## Ba$_{2}$FeTaO$_{6}$ in P4/mmm
PBE results
volume of the unit cell: 137.6 Å³
number of atoms in the cell: 10
volume per atom: 13.76 Å³

## VTe4I in P-1
r²SCAN+rVV10 results
volume of the unit cell: 377.4 Å³
number of atoms in the cell: 12
volume per atom: 31.45 Å³